formula & space group & case & functional & remark & result \\
\hline
GaAlP2 & P-4m2 & Ga vacancy & r²SCAN with HSE06 band edges & further charges may be stable & zero-phonon line for hole capture in charge state -2 1.23 eV; reorganization energy for hole capture by the q = -2 defect 0.15 eV; mean energy of the phonons coupled to hole capture by a centre of charge -2 34 meV; Huang–Rhys factor S (lower bound, hole capture, q = -2) 4.5; classical barrier ΔE_b for non-radiative hole capture in the -2 charge state 1.90 eV; PL peak position for radiative hole capture by the -2 charge state 1.08 eV \\
SrGa2Si2O8 feldspar & - & substitutional Li impurity at the Sr site & r²SCAN with HSE06 band edges & further charges may be stable & zero-phonon line for electron capture in charge state 0 4.03 eV; reorganization energy for electron capture by the q = 0 defect 1.58 eV; avg. phonon energy (e⁻ capture at q = 0) 70 meV; classical energy barrier to non-radiative electron capture by the defect in charge state 0 0.94 eV; peak emission energy E_em for electron capture at charge 0 (if radiative) 2.45 eV; PL FWHM (300 K, electron capture, initial charge 0) 0.84 eV \\